Task: estimate the r2SCAN+rVV10 result for CaAg2Te2 (P-3m1).
Answer: 50 K vibrational entropy 51.0 J/(mol K), 100 K vibrational entropy 112.5 J/(mol K), 200 K vibrational entropy 190.5 J/(mol K), 298 K vibrational entropy 238.5 J/(mol K), 600 K vibrational entropy 324.5 J/(mol K) and 1000 K vibrational entropy 388.0 J/(mol K)

Task: estimate the r²SCAN result for Ti3Ta2Mo (P-1).
Answer: energy above the ground-state hull 78 meV per atom, atomization energy per atom 5.93 eV atom⁻¹, density of states at the Fermi level 1.28 per eV per atom, γ_bare 18.06 mJ/(mol K²), crystallographic density Dx 9.76 g/cm3 and SOC-corrected formation energy -0.005 eV atom⁻¹

Task: estimate the r2SCAN+rVV10 result for Ba3Pt2Bi4 (C2/m).
Answer: energy above the ground-state hull 39 meV per atom, atomization energy per atom 4.07 eV atom⁻¹, density of states at the Fermi level 0.24 per eV per atom, γ_bare 5.13 mJ/(mol K²), crystallographic density Dx 9.08 g/cm3 and SOC-corrected formation energy -0.802 eV atom⁻¹

Q: What does r²SCAN give for Sc10In3Bi3 (P-62m)?
A: The energy above the ground-state hull is 1 meV per atom, the atomization energy per atom is 4.00 eV atom⁻¹, the density of states at the Fermi level is 0.48 per eV per atom, the γ_bare is 17.9 mJ/(mol K²), the crystallographic density Dx is 6.12 g/cm3 and the SOC-corrected formation energy is -0.590 eV atom⁻¹.